Computed values

DFT (r2SCAN) predicts that monoclinic Hf2ZrNi3PdAs4 (No. 6) has a ΔHf of -0.8 eV per atom.
OFR2 gives trigonal Sn4GeS4Se6 (No. 156) (remark: doubtful: it includes the strain energy of another functional's geometry) a ΔHf of -0.4 eV per atom.
optB88-vdW predicts that trigonal Li2TeBr6 (No. 162) has a ΔHf of -1.2 eV per atom.
DFT (r2SCAN) predicts that tetragonal Y2PdAu (No. 123) has a ΔHf of -0.9 eV per atom.
DFT (r2SCAN) gives hexagonal LaNiBi (No. 194) a ΔHf of -0.7 eV per atom.
DFT (r2SCAN) predicts that tetragonal Zr2Ge (No. 140) has a ΔHf of -0.8 eV per atom.
DFT (PBEsol) gives tetragonal NaCu2PSe4 (No. 121) a ΔHf of -0.3 eV per atom.
r2SCAN+rVV10 predicts that orthorhombic LiPb2Br6 (No. 58) has a ΔHf of -1.0 eV per atom.
DFT (r2SCAN) gives tetragonal K4TcO5 (No. 79) a ΔHf of -1.7 eV per atom.
DFT (r2SCAN) predicts that tetragonal ScTiAg (No. 129) has a ΔHf of -0.1 eV per atom.
rev-vdW-DF2 predicts that orthorhombic Al2B2N3As (No. 44) has a ΔHf of -0.5 eV per atom.
DFT (r2SCAN) gives orthorhombic RbNaSnF6 (No. 60) a ΔHf of -3.0 eV per atom.
BEEF-vdW predicts that Ti2Co3Al (R-3m) has a ΔHf of -0.4 eV per atom.
r2SCAN+rVV10 predicts that monoclinic C2H8BrN (No. 15) has a ΔHf of -0.3 eV per atom.
r2SCAN+rVV10 gives triclinic NiTa2Cl12 (No. 2) a ΔHf of -1.5 eV per atom.
hybrid DFT (HSE06) gives trigonal CoPt2Ni3 (No. 164) (remark: doubtful: it includes the strain energy of another functional's geometry) a ΔHf of -0.2 eV per atom.
When SiC (P63mc) is measured, the formation enthalpy is -66.6 kJ/mol, or -0.345 eV/atom (4H). DFT (r2SCAN) gives 4H-SiC (started as P63mc) a ΔHf of -0.4 eV per atom.
hybrid DFT (HSE06) gives tetragonal Mn2InGe (No. 123) (remark: doubtful: it relaxed to a cell whose proportions differ from the given one's by over 8%) a ΔHf of 0.0 eV per atom.
DFT (r2SCAN) gives rhombohedral Ta3Nb3GaPt (No. 148) (2 + 2 superlattice) a ΔHf of -0.3 eV per atom.
MACE-MPA-0 (machine-learned potential) predicts that monoclinic AgPbAsS3 (No. 14) has a ΔHf of -0.3 eV per atom.
DFT (PBEsol) gives monoclinic KRb5Au2Br4 (No. 12) a ΔHf of -1.2 eV per atom.
DFT (PBEsol) gives spinel MnV2O4 a ΔHf of -2.0 eV per atom.
DFT (r2SCAN) gives Ni5ZnSi2 (Cmmm) a ΔHf of -0.4 eV per atom.
optB86b-vdW gives rhombohedral Ga2Al5As4Sb3 (No. 160) (remark: doubtful: it includes the strain energy of another functional's geometry) a ΔHf of -0.3 eV per atom.
DFT (r2SCAN) predicts that Au2In3Ag (P-4m2) has a ΔHf of -0.2 eV per atom.
B3LYP gives Pb7BiZr8O24 (P1) a ΔHf of -2.7 eV per atom.
r2SCAN+U gives monoclinic Na3LiMn2O6 (No. 12) a ΔHf of -2.0 eV per atom.
DFT (r2SCAN) predicts that tetragonal ordered Zr0.5Ti0.5Al (No. 123) has a ΔHf of -0.5 eV per atom.
DFT (r2SCAN) predicts that Na3ScTi2Se6 (C2/m) has a ΔHf of -1.5 eV per atom.
BLYP gives Ba3InS4Cl (I4/mcm) a ΔHf of -1.9 eV per atom.
DFT (PBEsol) gives monoclinic CoRuFe16 (No. 12) a ΔHf of 0.1 eV per atom.
DFT (r2SCAN) predicts that CoGeNi2Si4 (Pmm2) (remark: doubtful: it includes the strain energy of another functional's geometry) has a ΔHf of 0.0 eV per atom.